At the r²SCAN level, Sc3RhPdGa3Ge (P-6) shows a volume of 17.3 Å³ per atom.
At the r2SCAN+rVV10 level, Y4InTe2 (Cmcm) shows a volume of 30.4 Å³ per atom.